Crystal & Symmetry & Theory & Result \\
\hline
AlLuF$_6$ & R$\bar{3}$ & r2SCAN0 & conventional cell volume (hexagonal axes, 24 atoms) 345.4 Å³ \\
Ruddlesden–Popper SRO327 & I4/mmm & DFT-PBEsol & cell volume V 309.0 Å³; number of formula units Z 2 \\
CaMnFeC2 & I-4m2 & DFT-r2SCAN & unit cell volume (Z = 2) 120.2 Å³ \\
PdY$_2$Ca & P4/mmm & DFT-r2SCAN & cell volume V (Z = 1) 118.5 Å³ \\
Ir$_2$CaC & P4/mmm & DFT-r2SCAN & cell volume V (4 atoms) 71.96 Å³; volume per atom 17.99 Å³ \\
AlGaRb$_2$S$_4$ & Fddd & r2SCAN+rVV10 & volume of the conventional unit cell 1775 Å³; number of atoms in the cell 64 \\
Al$_2$Ga$_4$PSb$_2$As$_3$ & P1 & DFT-r2SCAN & volume of the unit cell 291.3 Å³; number of atoms in the cell 12; volume per atom 24.28 Å³ \\
Cu$_3$Pt$_4$ & R3 & DFT-r2SCAN & conventional cell volume (hexagonal axes, Z = 3) 290.6 Å³ \\
TaSn & P213 & DFT-r2SCAN & volume of the conventional unit cell 159.1 Å³; number of atoms in the cell 8 \\
zircon-type LuVO4 & I41/amd & rev-vdW-DF2 & cell volume V (Z = 4) 309.6 Å³ \\
YVO4 & P4/nbm & DFT-r2SCAN & volume of the conventional unit cell (Z = 2) 140.2 Å³ \\
ThLiNaS$_3$ & P2$_1$/m & DFT-r2SCAN & conventional cell volume 276.7 Å³; number of atoms in the cell 12 \\